Computed values

We ran r²SCAN on arsenopyrite-type FeAsTe and found that its unit cell volume is 215.0 Å³ and its number of atoms in the cell is 12.
We ran r²SCAN on Cu2V2O7 (C2/m) and found that its unit cell volume (Z = 2) is 291.1 Å³.